Calculated properties

When HfNH (space group F-43m, no. 216) is calculated with SCAN, the cell volume V (Z = 4) is 120.4 Å³.
When Y6As2SbBi3 (space group C2/m, no. 12) is calculated with GGA-PBEsol, the cell volume V is 664.0 Å³ and the number of atoms in the cell is 24.
We ran DFT-LDA on MnNiAl2 intermetallic (space group P4/mmm, no. 123) and found that its cell volume V (Z = 1) is 47.00 Å³ and its volume per atom is 11.75 Å³.
We ran r2SCAN+D3(BJ) on LaIr2Al2 intermetallic (space group P4/nmm, no. 129) and found that its cell volume V (10 atoms) is 186.3 Å³.
We ran r²SCAN on C14 Laves phase Co2Nb and found that its cell volume V is 157.1 Å³ and its number of formula units Z is 4.
When BiTiScLaO6 (space group Pm, no. 6) is calculated with GGA-PBEsol, the cell volume V is 140.2 Å³ and the number of formula units Z is 1.
We ran r²SCAN on YLiSeS (space group P212121, no. 19) and found that its cell volume V is 362.7 Å³ and its number of formula units Z is 4.
We ran PET-OMat-S (machine-learned potential) on CSi7 (space group P3m1, no. 156) and found that its cell volume V is 142.4 Å³ and its number of atoms in the cell is 8.
We ran GGA-PBEsol on Cd4S3Se (space group P3m1, no. 156) and found that its cell volume V is 205.0 Å³ and its number of atoms in the cell is 8.
We ran r²SCAN on YGa3 intermetallic (space group Pm-3m, no. 221) and found that its cell volume V (4 atoms) is 76.49 Å³ and its volume per atom is 19.12 Å³.
We ran GGA-PBEsol on manganese palladium bismuth antimonide (Mn4Pd4BiSb3) (space group P-43m, no. 215) and found that its cell volume V (12 atoms) is 233.8 Å³.
When FeCoB2 (space group I-4m2) is calculated with GGA-PBEsol, the cell volume V is 123.2 Å³, the number of atoms in the cell is 16 and the volume per atom is 7.698 Å³.
When hcp Cd (space group P63/mmc) is calculated with r²SCAN, the cell volume V is 43.77 Å³, the number of atoms in the cell is 2 and the volume per atom is 21.89 Å³.
When magnesium palladium arsenide (MgPd6As4) (space group P-6m2, no. 187) is calculated with r²SCAN, the cell volume V (Z = 1) is 181.9 Å³.
When HgNi4O5 (space group R-3m) is calculated with r2SCAN+U, the cell volume V (hexagonal axes, 30 atoms) is 314.4 Å³ and the volume per atom is 10.48 Å³.
When hexagonal neodymium(III) hydroxide is calculated with r²SCAN, the cell volume V is 134.0 Å³ and the number of formula units Z is 2.
When Y3Au2Ag3 intermetallic (space group P-62m, no. 189) is calculated with PET-OMat-S (machine-learned potential), the cell volume V is 184.3 Å³ and the number of atoms in the cell is 8.
We ran r²SCAN on silver yttrium molybdate (YAgMo2O8) (space group I-4m2, no. 119) and found that its cell volume V (24 atoms) is 353.3 Å³.
We ran r²SCAN on TaTi5In2 intermetallic (space group I4/mmm, no. 139) and found that its cell volume V is 291.1 Å³ and its number of atoms in the cell is 16.
When wurtzite InAs (space group P63mc) is calculated with GFN1-xTB (tight binding), the cell volume V is 112.5 Å³, the number of formula units Z is 2 and the volume per atom is 28.11 Å³.
We ran r2SCAN+rVV10 on mercury cadmium beryllium telluride (Hg2CdBe3Te6) (space group C2, no. 5) and found that its cell volume V is 1330 Å³ and its number of atoms in the cell is 48.
When CuAu-ordered InGaSb2 (space group P-4m2) is calculated with DFT-LDA, the cell volume V is 122.9 Å³ and the number of formula units Z is 1.
We ran PET-OMat-S (machine-learned potential) on MnRuCo2Ge2 (space group P-3m1) and found that its cell volume V (Z = 1) is 76.00 Å³ and its volume per atom is 12.67 Å³.
When zirconium triselenide (ZrSe3) (space group P21/m, no. 11) is calculated with r2SCAN+D3(BJ), the cell volume V is 191.6 Å³ and the number of atoms in the cell is 8.